DFT results

## VWS2Se2 (P-6m2)
PBE+D3(BJ) results
volume of the conventional unit cell (6 atoms): 109.6 Å³

## Bi8Te3SeS2 (Pm, monoclinic)
GFN1-xTB (tight binding) results
remark: doubtful: it relaxed to a cell whose proportions differ from the given one's by over 8%
volume of the conventional unit cell: 397.1 Å³
number of atoms in the cell: 14

## CuBi (R-3m)
r²SCAN results
volume of the conventional unit cell (hexagonal axes, Z = 3): 129.7 Å³

## Pr2CuS4 (I4/mmm, tetragonal)
MACE-MPA-0 (machine-learned potential) results
volume of the conventional unit cell (14 atoms): 302.9 Å³
volume per atom: 21.63 Å³

## Sc2WO6 (P-31m, trigonal)
r²SCAN results
volume of the conventional unit cell (9 atoms): 101.4 Å³

## Ba2Pd3InSb4 (P-4m2, tetragonal)
r2SCAN+rVV10 results
volume of the conventional unit cell (10 atoms): 254.3 Å³
volume per atom: 25.43 Å³

## SnS2 (tin(IV) sulfide) (Pbcn, orthorhombic)
GGA-PBEsol results
volume of the conventional unit cell (12 atoms): 265.6 Å³

## Sb4Se2STe3 (C2/m, monoclinic)
SevenNet-l3i5 (machine-learned potential) results
volume of the conventional unit cell: 626.6 Å³
number of atoms in the cell: 20

## TbNi4Sb12 (Im-3, cubic)
GGA-PBE results
volume of the conventional unit cell (Z = 2): 806.8 Å³
volume per atom: 23.73 Å³

## ZnGa2GeO6 (P-3m1)
MACE-MPA-0+D3(BJ) (machine-learned potential) results
volume of the conventional unit cell: 111.8 Å³
number of formula units Z: 1
volume per atom: 11.18 Å³

## Cu2GaAlSe4 (I-42m, tetragonal)
MACE-MPA-0 (machine-learned potential) results
volume of the conventional unit cell (16 atoms): 358.7 Å³

## TaV2Pd8 (C2/m, monoclinic)
r²SCAN results
volume of the conventional unit cell (Z = 2): 327.1 Å³

## CaAu2O4 (I41/a)
GGA-PBEsol results
volume of the conventional unit cell (28 atoms): 359.2 Å³

## MnFe7 (I4/mmm, tetragonal)
r²SCAN results
volume of the conventional unit cell: 195.0 Å³
number of atoms in the cell: 16

## La2Sc2Si2O (I4/mmm, tetragonal)
r²SCAN results
volume of the conventional unit cell: 302.8 Å³
number of formula units Z: 2

## SrAg2ZrSe4 (Cmm2, orthorhombic)
GGA-PBE results
volume of the conventional unit cell (Z = 2): 414.6 Å³
volume per atom: 25.91 Å³

## Sr3SiO (C2221, orthorhombic)
HSE results
volume of the conventional unit cell: 1032 Å³
number of formula units Z: 8
volume per atom: 25.81 Å³

## Nd2Ni2Sn (Immm, orthorhombic)
r²SCAN results
volume of the conventional unit cell (Z = 2): 213.5 Å³

## beta-iron monoboride
r²SCAN results
volume of the conventional unit cell: 65.18 Å³
number of atoms in the cell: 8

## Ir7Pd2 (P-62m, hexagonal)
r²SCAN results
volume of the conventional unit cell: 130.3 Å³
number of atoms in the cell: 9

## Sc3GaN (Pm-3m)
r²SCAN results
volume of the conventional unit cell: 83.40 Å³
number of formula units Z: 1

## Mo3Te2O15 (Cc, monoclinic)
r²SCAN results
volume of the conventional unit cell: 976.8 Å³
number of atoms in the cell: 80

## gamma-Nb4N3 (I4/mmm)
PET-MAD-S 1.6 (machine-learned potential) results
volume of the conventional unit cell (14 atoms): 167.4 Å³

## Tl2PdCl6 (Fm-3m, cubic)
r2SCAN+rVV10 results
volume of the conventional unit cell: 904.0 Å³
number of atoms in the cell: 36

## InAl2NSb2 (Cm, monoclinic)
r²SCAN results
volume of the conventional unit cell: 278.9 Å³
number of atoms in the cell: 12

## Bi2FeScO6 (P4/mmm, tetragonal)
GGA-PBEsol results
volume of the conventional unit cell: 120.2 Å³
number of atoms in the cell: 10

## InGa5Al2Sb8 (R3m, rhombohedral)
GGA-PBEsol results
volume of the conventional unit cell (hexagonal axes): 1414 Å³
number of atoms in the cell: 48

## antifluorite disodium oxide
optB88-vdW results
volume of the conventional unit cell: 168.4 Å³
number of formula units Z: 4

## CaCdC2O6 (R-3, rhombohedral)
DFT-LDA results
volume of the conventional unit cell (hexagonal axes): 343.7 Å³
number of formula units Z: 3

## HfPd2Pt (P4/mmm)
HSE results
volume of the conventional unit cell (Z = 1): 63.40 Å³

## YFe2SiP (I4mm, tetragonal)
HSE results
volume of the conventional unit cell (Z = 2): 139.2 Å³
volume per atom: 13.92 Å³

## SrPb2Te3 (P-3m1, trigonal)
SCAN+rVV10 results
volume of the conventional unit cell (Z = 1): 211.5 Å³